Simulation summary

* Cd₂SeTe (#156): r2SCAN+D3(BJ) unit-cell volume 125.2 Å³, number of atoms in the cell 4, volume per atom 31.29 Å³
* TiAlN₂ (#156): PET-OMat-S (machine-learned potential) cell volume V (4 atoms) 46.14 Å³
* TiGa (#62): r²SCAN cell volume 125.3 Å³, number of atoms in the cell 8
* In₂Te₂ClBr (#8): HSE06+D3 unit-cell volume 442.9 Å³, number of atoms in the cell 12
* Sr3Sc2O5Cl2 (I4mm): HSE06 unit cell volume 451.0 Å³, number of formula units Z 2
* MgCo₂MnO₄ (#3): r2SCAN+U unit cell volume (Z = 2) 158.2 Å³
* La₂Ni₈AlGa (#187): PBEsol cell volume 173.3 Å³, number of atoms in the cell 12
* AgYF₂I₂ (#160): PBE+D3(BJ) unit-cell volume (hexagonal axes, Z = 3) 480.6 Å³, volume per atom 26.70 Å³
* CoPd₃ (#166): r²SCAN unit-cell volume (hexagonal axes) 168.7 Å³, number of formula units Z 3
* Hf₃₂CuC₂₈S₈ (#160): PBEsol cell volume (hexagonal axes) 2797 Å³, number of formula units Z 3, volume per atom 13.51 Å³
* Zn2Hg3Te5 (I-4m2): PBEsol volume of the unit cell (20 atoms) 636.6 Å³
* germanium disulphide (#122): r²SCAN conventional cell volume 290.5 Å³, number of formula units Z 4
* Ba₂Bi₂O₂Se₃ (#12): MACE-MPA-0 (machine-learned potential) unit cell volume 498.2 Å³, number of formula units Z 2
* CaLa3Ir8 (R3m): r²SCAN unit-cell volume (hexagonal axes, 36 atoms) 675.4 Å³
* InGa₂P₃ (#8): GFN1-xTB (tight binding) conventional cell volume (Z = 4) 562.8 Å³
* Ba₂ZrSi₂O₈ (#100): r²SCAN unit cell volume (26 atoms) 397.3 Å³
* Cu2Ni2O5 (P2/m): r2SCAN+U unit cell volume 171.5 Å³, number of formula units Z 2, volume per atom 9.530 Å³
* Cd6Si2N (Fm-3m): r²SCAN unit-cell volume (36 atoms) 695.8 Å³
* Ti₂PdSb₃ (#115): r2SCAN+SOC volume of the conventional unit cell (Z = 1) 121.9 Å³
* ScMgCo₄B₄ (#65): r²SCAN conventional cell volume (Z = 2) 197.2 Å³
* Ga3AlPAs3 (P3m1): mBEEF cell volume V 179.4 Å³, number of formula units Z 1
* BaPtH₂ (#166): PBEsol (remark: doubtful: it relaxed to a cell whose proportions differ from the given one's by over 8%) volume of the conventional unit cell (hexagonal axes, 12 atoms) 216.8 Å³
* NbS₂BrCl (#2): r2SCAN+rVV10 cell volume V 231.1 Å³, number of atoms in the cell 10, volume per atom 23.11 Å³
* KMgAs (P4/nmm): r²SCAN unit cell volume (Z = 2) 160.3 Å³